Simulation summary

Task: estimate the a learned potential, harmonic, at constant volume, on a structure that the potential relaxed and DFT didn't result for ScICl (space group C2/m).
Answer: harmonic heat capacity at 298 K by a learned potential 70.8 J/(mol K)

Task: estimate the PET-MAD, harmonic, at constant volume, on a structure that the potential relaxed and DFT didn't result for Pt4Zn3Al (space group I4/mmm, No. 139).
Answer: harmonic heat capacity at 298 K by a learned potential 189.6 J/(mol K)

Q: What does a learned potential, harmonic, at constant volume, on a structure that the potential relaxed and DFT didn't give for NaPb2SbTe4 (space group C2/m, No. 12)?
A: The harmonic heat capacity at 298 K by a learned potential is 196.0 J/(mol K).

Q: What does a learned potential, harmonic, at constant volume, on a structure that the potential relaxed and DFT didn't give for BaCaBiH (space group P-6m2, No. 187) (element: Ba)?
A: The harmonic heat capacity at 298 K by a learned potential is 84.4 J/(mol K).

Q: What does PET-OMat, harmonic, at constant volume, on a structure that the potential relaxed and DFT didn't give for LiCu5Be(BF4)F12 (space group P1, No. 1)?
A: The harmonic heat capacity at 298 K by a learned potential is 482 J/(mol K).

Q: What does a learned potential, harmonic, at constant volume, on a structure that the potential relaxed and DFT didn't give for Te3O5F2 (space group P21, No. 4)?
A: The harmonic heat capacity at 298 K by a learned potential is 198 J/(mol K).

Q: What does a learned potential, harmonic, at constant volume, on a structure that the potential relaxed and DFT didn't give for CaMgGe (space group Pnma, No. 62) (element: Ge)?
A: The harmonic heat capacity at 298 K by a learned potential is 70.2 J/(mol K).

Q: What does a learned potential, harmonic, at constant volume, on a structure that the potential relaxed and DFT didn't give for Zr2Cu (space group I4/mcm, No. 140)?
A: The harmonic heat capacity at 298 K by a learned potential is 71.7 J/(mol K).